Computed values

formula; space group; theory; volume at 300 K with vibrations by a learned potential [Å³ per atom]
K3AgMg4F12; Im-3m; a learned potential, at 300 K with vibrations, on a structure that the potential relaxed and DFT didn't; 12.54
Na4MoRh6Sb6; Im-3m; a learned potential, at 300 K with vibrations, on a structure that the potential relaxed and DFT didn't; 18.81